Hf$_{2}$CoGe$_{2}$ (space group P4/mbm), (100) slab, 6.2 Å thin film by PBEsol => surface energy 1.9 J/m2
In2BP3 (space group I-4m2), -2.4% biaxial strain in the (001) plane by PBEsol => lowest optical phonon at the zone centre (negative if imaginary) 46.07 cm⁻¹
Bi$_{3}$IrO$_{7}$ (space group Cmcm) by r2SCAN => shear modulus 66 GPa, Young's modulus 174 GPa
ScMg$_{2}$Cu$_{3}$ (space group P4/mmm) by r2SCAN => unscreened plasma energy of free electrons 6.00 eV, least unscreened plasma energy over polarisations 5.72 eV, lowest plasmon 12.72 eV, plasmonic quality −ε1/ε2 at 633 nm 1.0, sunlight absorbed by an opaque piece 27 %, daylight through a 10 nm film 36 %
monoclinic ZrO$_{2}$, complex of silicon replacing zirconium and germanium replacing zirconium by PBE0 (remark: a level of Ge_Zr–Si_Zr may be missing) => binding energy (positive if they attract) (Ge_Zr(0) + Si_Zr(+1) → Ge_Zr–Si_Zr(+1)) 0.55 eV, binding energy (positive if they attract) (Ge_Zr(0) + Si_Zr(0) → Ge_Zr–Si_Zr(0)) 0.48 eV, binding energy (positive if they attract) (Ge_Zr(-2) + Si_Zr(0) → Ge_Zr–Si_Zr(-2)) 0.64 eV
ZnGa$_{5}$Bi (space group P4/mmm) by r2SCAN => reflectance (450 nm) 85 %, reflectance (550 nm) 88 %, reflectance (633 nm) 88 %, reflectance (650 nm) 88 %
AlZr$_{2}$SiSe$_{2}$ (space group P$\bar{4}$m2) by a learned potential, on a structure that the potential relaxed and DFT didn't => volume by a learned potential, on a structure that it relaxed and DFT didn't 18.64 Å³ per atom, formation energy by a learned potential, on a structure that it relaxed and DFT didn't -1.142 eV per atom, energy above rivals by a learned potential, on a structure that it relaxed and DFT didn't 26 meV per atom
Sb(0001) [R$\bar{3}$m] grown on TlInSe$_{2}$(110) [I4/mcm] by r2SCAN+rVV10 => shortest distance across 3.41 Å, interface dipole 0.36 eV
K$_{2}$AgVCl$_{6}$ (space group I4/m) by r2SCAN+U+rVV10 => distance to the next valence band of its spin 0.01 eV
AgInP$_{2}$Se$_{6}$ (space group P$\bar{3}$1c) by r2SCAN+rVV10 => vibrational free energy (50 K) 31 meV/atom, vibrational free energy (100 K) 25 meV/atom, vibrational free energy (200 K) 1 meV/atom, vibrational free energy (298 K) -34 meV/atom, vibrational free energy (600 K) -182 meV/atom, vibrational free energy (1000 K) -437 meV/atom
BaZn$_{3}$V$_{2}$O$_{8}$(OH)$_{2}$ (space group R$\bar{3}$m) by GW (G0W0 from r2SCAN) => computed band gap 5.4 eV
SrNiZnGe$_{2}$ (space group I$\bar{4}$m2) by r2SCAN => states at the Fermi level 0.39 per eV per atom
CsCaUBr$_{6}$ (space group P$\bar{3}$1c) by r2SCAN+U => formation energy -2.0 eV/atom
ordered Cd$_{0.5}$Zn$_{0.5}$S$_{0.75}$Se$_{0.25}$ (space group P3m1), neutral antisite cadmium on the zinc sublattice (next to 4 S), 32-atom supercell, referenced to the pure elements by LDA (remark: doubtful: it includes the strain energy of another functional's geometry) => formation energy 0.0 eV
CaAu$_{2}$Se$_{2}$ (space group P$\bar{3}$m1) by PET-OMAD-S (machine-learned potential) => shear modulus (Hill average) 15.84 GPa, Young's modulus (Hill average) 42.96 GPa, elastic constant C11 138.0 GPa, elastic constant C12 90.48 GPa, elastic constant C13 19.77 GPa, elastic constant C33 38.73 GPa
Mg3SiO4F2 (space group Pnma), at 600 K by r2SCAN => frequency below which heat is carried (50%) 101 cm-1, frequency below which heat is carried (90%) 237 cm-1